First-principles data

* CrO2 (space group Pnma): a learned potential, on slabs that it relaxed and DFT didn't average surface energy of the equilibrium crystal shape from slabs relaxed with a machine-learned potential rather than DFT 0.85 J m-2, area fraction of the dominant facet family in the Wulff shape (MLIP-relaxed slabs, no DFT relaxation) 26 %, Wulff shape flatness (MLIP-relaxed slabs, no DFT relaxation) 1.2, elongation of the Wulff polyhedron based on surface slabs relaxed by a machine-learned force field instead of DFT 1.06, sphericity Ψ of the Wulff construction from slabs optimized with a machine-learned interatomic potential and not with DFT 0.95
* 4H-SiC, (11-20) biaxial strain, ε_∥ = -1.5%, ε_⊥ = 0: GFN1-xTB (tight binding) energy difference ΔE with respect to the unstrained lattice 8.339 meV per atom, average in-plane normal stress (+ tensile, − compressive) -8.129 GPa
* Ca3Cu2Si3 (space group Cmcm): r²SCAN mean net atomic charge of Ca from Bader analysis 1.39 e, mean net atomic charge of Cu from Bader analysis -0.61 e, mean net atomic charge of Si from Bader analysis -0.98 e
* LaCoC2 (space group P41): r²SCAN elastic stiffness C11 264 GPa, elastic stiffness C12 99.3 GPa, elastic stiffness C13 88.3 GPa, elastic stiffness C33 343 GPa, elastic stiffness C44 58.5 GPa, elastic stiffness C66 74.0 GPa
* LaPd2Ga3 (space group P6/mmm): r²SCAN La-site V_zz 10.4 ×10²¹ V/m², η of the EFG at La 0.00, magnitude of e²qQ/h at the La site 51.7 MHz, frequency of the uppermost La NQR line 11.1 MHz, Ga-site V_zz -6.07 ×10²¹ V/m², η of the EFG at Ga 0.24
* rhombohedral Bi4Se3(0001)/orthorhombic TiSi(001) junction: r2SCAN+rVV10 work per unit area to separate the interface into two free surfaces 0.869 J m-2, shortest interatomic distance across the interface 2.83 angstrom, interfacial contact potential 0.408 eV
* NaSrSb (space group P63/mmc), under uniaxial strain of -0.5% in the [1-100] direction: GGA-PBEsol average volume per atom 30.8 Å3/atom
* Zr6CoBi2 (space group P-62m), (11-21) surface, no spin: r²SCAN E_surf 1.48 J m-2
* SrHfO3/PbSn0.5Ti0.5O3 heterojunction (substrate: Sr0.5Pb0.5Zr0.75Hf0.25O3(001)): a dielectric-dependent hybrid + SOC valence band step from PbSn0.5Ti0.5O3 to SrHfO3 -1.169 eV, calculated band gap of SrHfO3 6.417 eV, calculated band gap of PbSn0.5Ti0.5O3 2.931 eV
* Bi15AlZr16O56 (space group R-3m): r²SCAN (remark: with spin-orbit coupling) decomposition energy ΔE_d (compound minus competing phases) 101 meV per atom
* Nb3Co6Si2 (space group Im-3m): r²SCAN B_0 204 GPa
* ordered Cd0.5Zn0.5S0.25Se0.75 (space group P3m1): r2SCAN+D3(BJ) average volume per atom 24.5 Å3/atom